Simulation summary

formula  space group  functional  remark  theoretical energy band gap [eV]
Ge₃Te₂Se  #12  HSE06  -  0.47
AgCuHgGeTe₄  #82  HSE06  without spin-orbit coupling  0.23